{"compound": "GdAu2O4", "space_group": "C2/c", "method": "r2SCAN shifted to the HSE06 gap", "nc(589 nm)": 2.67, "RI (589 nm, ⊥ bc plane)": 3.29, "nb(589 nm)": 2.90}
{"compound": "NiAsO3", "space_group": "P1, no. 1", "method": "r2SCAN+U shifted to the HSE06 gap", "refractive index (589 nm, 38° from c)": 1.97, "refractive index for 589 nm light polarised at an angle of 43° to the a-axis": 2.00, "refractive index at 589 nm in a direction 29° from the b axis": 2.02}